Task: estimate the r2SCAN+rVV10 result for the strontium lanthanum iodide SrLaI4 [C2/c].
Answer: closest La–I contact distance 3.30 angstrom and closest Sr–I contact distance 3.33 angstrom

Task: estimate the r2SCAN+U result for the lithium titanium oxide LiTi8O16 [P1].
Answer: magnetization M 0.0 μB per atom